Computed values

HSE06 + spin-orbit coupling predicts that mobile holes (h⁺) in monoclinic LaBi3S6 (lanthanum bismuth sulfide) (#11) has a largest ratio of power factor to scattering time at room temperature of 11 ×10¹⁰ W/(m K² s), a largest ratio of power factor to scattering time at 600 K of 19 ×10¹⁰ W/(m K² s) and a largest ratio of power factor to scattering time at 900 K of 23 ×10¹⁰ W/(m K² s).
r²SCAN + spin-orbit coupling gives mobile holes (h⁺) in monoclinic La2BiO5 (lanthanum bismuth oxide) (#14) (remark: The undoped crystal's own electrons and holes change the coefficient by 10 μV/K or more up to 10²⁰ per cm³ at 300 K, up to 10²⁰ at 600 K and up to 10²¹ at 900 K, and the second set's often at heavier doping and lower temperature too. Those values, of which some even have their sign reversed, hang on the gap, and on giving electrons and holes the same relaxation time. r2SCAN usually makes a gap too narrow. HSE06 gives these bands a gap of 0.11 eV) a largest ratio of power factor to scattering time at room temperature of 7.5 ×10¹⁰ W/(m K² s), a largest ratio of power factor to scattering time at 600 K of 9.0 ×10¹⁰ W/(m K² s) and a largest ratio of power factor to scattering time at 900 K of 7.0 ×10¹⁰ W/(m K² s).
HSE06 + spin-orbit coupling predicts that free carriers (electrons) in trigonal Na2PtC2 (sodium platinum carbide) (#164) has a largest ratio of power factor to scattering time at room temperature of 7.5 ×10¹⁰ W/(m K² s), a largest ratio of power factor to scattering time at 600 K of 20 ×10¹⁰ W/(m K² s) and a largest ratio of power factor to scattering time at 900 K of 36 ×10¹⁰ W/(m K² s).
r²SCAN + spin-orbit coupling predicts that mobile holes (h⁺) in rhombohedral AuAlS2 (gold aluminum sulfide) (#166) has a largest ratio of power factor to scattering time at room temperature of 29 ×10¹⁰ W/(m K² s), a largest ratio of power factor to scattering time at 600 K of 93 ×10¹⁰ W/(m K² s) and a largest ratio of power factor to scattering time at 900 K of 140 ×10¹⁰ W/(m K² s).
r²SCAN + spin-orbit coupling predicts that free carriers (electrons) in rhombohedral BaCu4As2 (barium copper arsenide) (#166) (remark: The undoped crystal's own electrons and holes change the coefficient by 10 μV/K or more up to 10²¹ per cm³ at 300 K, up to 10²¹ at 600 K and up to 10²¹ at 900 K, and the second set's often at heavier doping and lower temperature too. Those values hang on the overlap, and on giving electrons and holes the same relaxation time. r2SCAN can close a real gap) has a largest ratio of power factor to scattering time at room temperature of 1.0 ×10¹⁰ W/(m K² s) and a largest ratio of power factor to scattering time at 600 K of 2.4 ×10¹⁰ W/(m K² s).
r²SCAN + spin-orbit coupling predicts that free carriers (electrons) in trigonal YbMg2Sb2 (ytterbium magnesium antimonide) (#164) (remark: The undoped crystal's own electrons and holes change the coefficient by 10 μV/K or more up to 10²⁰ per cm³ at 300 K, up to 10²⁰ at 600 K and up to 10²¹ at 900 K, and the second set's often at heavier doping and lower temperature too. Those values hang on the overlap, and on giving electrons and holes the same relaxation time. r2SCAN can close a real gap. HSE06 gives these bands a gap of 0.65 eV) has a largest ratio of power factor to scattering time at room temperature of 13 ×10¹⁰ W/(m K² s), a largest ratio of power factor to scattering time at 600 K of 36 ×10¹⁰ W/(m K² s) and a largest ratio of power factor to scattering time at 900 K of 59 ×10¹⁰ W/(m K² s).
r²SCAN + spin-orbit coupling predicts that mobile holes (h⁺) in triclinic BaSr3Bi4O12 (barium strontium bismuth oxide) (#1) (remark: The undoped crystal's own electrons and holes change the coefficient by 10 μV/K or more up to 10¹⁸ per cm³ at 600 K and up to 10¹⁹ at 900 K, and the second set's often at heavier doping and lower temperature too. Those values, of which some even have their sign reversed, hang on the gap, and on giving electrons and holes the same relaxation time. r2SCAN usually makes a gap too narrow. HSE06 gives these bands a gap of 0.96 eV) has a largest ratio of power factor to scattering time at room temperature of 19 ×10¹⁰ W/(m K² s), a largest ratio of power factor to scattering time at 600 K of 42 ×10¹⁰ W/(m K² s) and a largest ratio of power factor to scattering time at 900 K of 55 ×10¹⁰ W/(m K² s).
r²SCAN + spin-orbit coupling predicts that free carriers (electrons) in monoclinic SbAsTe3 (#12) (remark: The undoped crystal's own electrons and holes change the coefficient by 10 μV/K or more up to 10¹⁸ per cm³ at 300 K, up to 10¹⁹ at 600 K and up to 10²⁰ at 900 K, and the second set's often at heavier doping and lower temperature too. Those values hang on the gap, and on giving electrons and holes the same relaxation time. r2SCAN usually makes a gap too narrow. HSE06 gives these bands a gap of 0.35 eV) has a maximum PF/τ at room temperature with a Seebeck coefficient of at least 100 μV/K in magnitude of 9.3 ×10¹⁰ W/(m K² s).
HSE06 + spin-orbit coupling gives free carriers (electrons) in triclinic cyclopentadienylzirconium tribromide (#2) (remark: The electrons are so heavy that they may hop rather than move in bands, which the calculation assumes) a largest ratio of power factor to scattering time at room temperature of 4.1 ×10¹⁰ W/(m K² s), a largest ratio of power factor to scattering time at 600 K of 2.9 ×10¹⁰ W/(m K² s) and a largest ratio of power factor to scattering time at 900 K of 2.1 ×10¹⁰ W/(m K² s).
r²SCAN + spin-orbit coupling gives mobile holes (h⁺) in monoclinic AgAuTeSe3 (#11) (remark: The undoped crystal's own electrons and holes change the coefficient by 10 μV/K or more up to 10¹⁹ per cm³ at 300 K, up to 10²⁰ at 600 K and up to 10²⁰ at 900 K, and the second set's often at heavier doping and lower temperature too. Those values hang on the overlap, and on giving electrons and holes the same relaxation time. r2SCAN can close a real gap. HSE06 gives these bands a gap of 0.28 eV) a maximum PF/τ at room temperature with a Seebeck coefficient of at least 100 μV/K in magnitude of 4.1 ×10¹⁰ W/(m K² s), a maximum PF/τ at 600 K with a Seebeck coefficient of at least 100 μV/K in magnitude of 13 ×10¹⁰ W/(m K² s) and a maximum PF/τ at 900 K with a Seebeck coefficient of at least 100 μV/K in magnitude of 25 ×10¹⁰ W/(m K² s).
r²SCAN + spin-orbit coupling gives free carriers (electrons) in collinsite (Ca2Mg(PO4)2·2H2O) a largest ratio of power factor to scattering time at room temperature of 2.9 ×10¹⁰ W/(m K² s), a largest ratio of power factor to scattering time at 600 K of 8.0 ×10¹⁰ W/(m K² s) and a largest ratio of power factor to scattering time at 900 K of 14 ×10¹⁰ W/(m K² s).
HSE06 + spin-orbit coupling gives holes in CaRh2Ge2 (I4/mmm) a largest ratio of power factor to scattering time at room temperature of 0.0024 ×10¹⁰ W/(m K² s), a largest ratio of power factor to scattering time at 600 K of 0.013 ×10¹⁰ W/(m K² s) and a largest ratio of power factor to scattering time at 900 K of 0.037 ×10¹⁰ W/(m K² s).